Computed values

| Compound | Symmetry | Theory | Result |
|---|---|---|---|
| Mn₃Fe₃SiP₂ | P6̄2m | PBE | volume of the unit cell (Z = 1) 105.8 Å³ |
| KNaAs₂H₄ | I4/mcm | r2SCAN+rVV10 | cell volume V 578.9 Å³; number of formula units Z 4; volume per atom 18.09 Å³ |
| SnSiGe₂O₈ | Pmmm | MACE-MPA-0 (machine-learned potential) | unit cell volume 120.5 Å³; number of formula units Z 1 |
| P2TaNbO8 | Immm | r2SCAN | volume of the conventional unit cell (24 atoms) 227.5 Å³ |